Simulation summary

We ran DFT (PBEsol) on cubic boron arsenide in #216 (+1.2% biaxial strain in the (001) plane) and found that its Poisson's ratio (Hill) is 0.139, its vL (polycrystal) is 7.614 km s⁻¹, its isotropic aggregate VS is 4.930 km s⁻¹ and its elastic Debye temperature θD is 669.8 K. When unstrained BAs (cubic, F-43m) is measured, the Poisson's ratio is 0.22. When unstrained BAs (zincblende, F-43m) is measured, the Debye temperature is 800 K.